Simulation summary

intermetallic FeIr₄Cd₃ (space group P4/mmm, No. 123) was studied in r2SCAN-L, where its volume of the conventional unit cell (Z = 1) equals 129.1 Å³.